First-principles data

rhombohedral GeRh₃Y₂ in R3̄m by r2SCAN → cell volume (hexagonal axes) 317.7 Å³, number of formula units Z 3
Zr2VSi2 in P4/mbm by PET-OMat-S (machine-learned potential) → cell volume (Z = 2) 170.8 Å³